Computed values

PBEsol predicts that Fr4BiAsP4 (Fmm2, #42) has an atomic volume of 39.6 A^3/atom.
r2SCAN predicts that Ga3B3As4Bi2 (P3m1) has a ΔHf of 0.11 eV per atom.
revPBE+D3 predicts that cubic ZnTe has a G (polycrystalline average) of 22.4 GPa, a Young's modulus of a randomly oriented polycrystal of 58.6 GPa, an isotropic transverse contraction ratio of 0.307, a C11 of 69.1 GPa, a C12 of 41.4 GPa and a C13 of 41.4 GPa. Experimentally, it has a shear modulus of 23.5 GPa, a Young's modulus of 61.3 GPa (bulk sample, nanoindentation), a Poisson's ratio of 0.3, a C11 of 71.1 GPa (298 K) and a C12 of 40.7 GPa (cubic).
r2SCAN predicts that Nb2CoGa3 (P6_3/mmc, #194) has a maximum ρλ over the transport axes of 57.4 ×10⁻¹⁶ Ω m².
a dielectric-dependent hybrid + spin-orbit coupling gives β-Al0.5In0.25Ga1.25O3/β-Al0.5Ga1.5O3 on β-Al0.5In0.25Ga1.25O3(001) (remark: this method failed a lab check: barrier for holes) a valence band offset (β-Al0.5In0.25Ga1.25O3 relative to β-Al0.5Ga1.5O3) of 0.0115 eV.
r2SCAN+U gives Au5VO4 (I-4, #82) a ΔHf of -0.63 eV per atom.
r2SCAN gives AuRhSnS3 (Cmcm) an Au 5d electron count per atom (filled states) of 9.6, a band center ε_5d − EF of occupied Au states of -4.09 eV, a Rh 4d electron count per atom (filled states) of 7.8, a band center ε_4d − EF of occupied Rh states of -2.96 eV, a Sn 5s electron count per atom (filled states) of 1.5 and a band center ε_5s − EF of occupied Sn states of -6.94 eV.
r2SCAN predicts that the Ca2MnGe2O7(101) surface (P-42_1m, #113) has a surface ionisation energy of 4.42 eV.